Computed values

formula & space group & case & measured & theory & remark & result \\
\hline
BaAlF5 & C2/c & - & - & r2SCAN shifted to the HSE06 gap & - & optical absorption edge at 1 μm⁻¹ (direct transitions only) 9.54 eV; calculated absorption edge offset above Eg 0.42 eV; optical absorption edge at 10 μm⁻¹ (direct transitions only) 10.50 eV; direct optical absorption coefficient α at λ = 589 nm 0.00 per μm; ideal solar cell efficiency for a 0.5 μm thick absorber with direct absorption only 0.0 % \\
LaLi₂S₃ & #164 & - & - & r2SCAN & - & lowest zone-centre optic mode frequency (negative when imaginary) -26.35 cm-1 \\
NbK₂Si₆O₁₅ & #2 & - & - & r2SCAN & - & closest Si–O contact distance 1.59 Å; closest Nb–O contact distance 1.99 Å; closest K–O contact distance 2.75 Å \\
AlB₄N₃P₂ & #44 & - & - & r2SCAN & - & mean atomic volume 9.4 Å³/atom \\
CrAl₃Ca₄SiBO₁₄ & #1 & - & - & r2SCAN+U & - & density of states effective mass for electrons 7.8 mₑ; CB effective density of states at 300 K 5.4e+20 per cm³; energy separation to the next conduction band of the same spin 0.25 eV; energy separation to the opposite-spin conduction band minimum 0.91 eV; mh* 13 mₑ; density of states effective mass of holes 8.1 mₑ \\
CuNb₂O₆ (copper niobate) & #2 & - & CuNb2O6 (phase not stated): density 5.6 g/cm³ & r2SCAN & - & energy above hull (E_hull) 31 meV per atom; E_coh 6.14 eV atom⁻¹; ρ_calc 5.13 g/cm3 \\
Cu2SiSe3 & Cmc21 & - & - & r2SCAN & - & ω_max 449 cm-1; highest long-wavelength LO phonon frequency ωLO 444 cm-1; average phonon wavenumber 176 cm-1; ΘD from the first moment of the phonon DOS 338 K; largest frequency gap in the phonon band structure 89 cm-1; vibrational energy at 0 K 32.8 meV per atom \\
P21/c Ag2SiS3(10-1) on P63/mmc MoS2(0001) & - & - & - & r2SCAN+rVV10 & - & work of separation W_sep 0.241 J/m²; minimum atom–atom distance between film and substrate 2.83 Å; dipole potential step across the interface 0.254 eV \\
Ca3MgO & Pm-3m & - & - & r2SCAN & - & C_abs/V of a small sphere in water (400–700 nm) 25 μm²/μm³; C_abs/V of a small sphere in water (700–1350 nm) 17 μm²/μm³ \\
MnAsTe₄ & #10 & - & - & r2SCAN+rVV10 & - & incompressibility 32 GPa \\
Ir₆FeTi & #123 & - & - & r2SCAN & - & magnetization M 0.00 Bohr magnetons per atom \\
TlHoF6 & R-3 & - & - & r2SCAN & 4f levels left out & calculated electronic band gap 4.79 eV \\
YNiIn2 & Cmcm & - & - & r2SCAN & - & Y 4d PDOS at EF (states/eV/Y atom) 0.67; Ni 3d PDOS at EF (states/eV/Ni atom) 0.31; In 5s PDOS at EF (states/eV/In atom) 0.024; In 5p PDOS at EF (states/eV/In atom) 0.26 \\
GaScGe₂ & #139 & - & - & r2SCAN & - & density of states at the Fermi level 0.32 per eV per atom \\
SiO₂/Si(100) stack, rough model & - & - & - & r2SCAN+rVV10 & an idealized interface; not checked against measurements & reciprocal of the relaxed-ion interface capacitance per unit area 9.6 m²/F; EOT increase with ions allowed to relax 3.3 Å \\
HfPu₂Na₃Se₆ & #12 & - & - & r2SCAN+rVV10 & - & total DOS at the Fermi energy calculated with SOC 0.52 per eV per atom \\
AcSCl & #14 & - & - & r2SCAN+rVV10 & - & calculated electronic band gap 3.78 eV \\
PdRhTi & #194 & - & - & r2SCAN & - & ε1 at 633 nm 18; imaginary part of the dielectric constant at a wavelength of 633 nm 40 \\
BeMgPN₃ & #9 & - & - & r2SCAN & - & incompressibility 190 GPa \\
Sc₂S₃ (scandium(III) sulfide) & #164 & ultrathin sheet, 2 layers & - & rMS-RPBEl & - & valence band maximum below the vacuum level 6.98 eV \\
LaAsTe & #129 & - & - & r2SCAN+rVV10 & - & absorptive part of the interband relative permittivity at 0.5 eV 28; absorptive part of the interband relative permittivity at 0.75 eV 25; absorptive part of the interband relative permittivity at 1 eV 10; absorptive part of the interband relative permittivity at 1.25 eV 6.2; absorptive part of the interband relative permittivity at 1.5 eV 4.5; absorptive part of the interband relative permittivity at 2 eV 3.8 \\
ZrMgAs₂ & #166 & - & - & r2SCAN & - & density of states at the Fermi level 0.17 per eV per atom \\
BiBaBSe₄ & #12 & - & - & r2SCAN+rVV10 & - & formation energy -0.93 eV atom⁻¹ \\
V3Ru & Cmcm & - & - & r2SCAN+SOC & - & formation energy -0.34 eV atom⁻¹ \\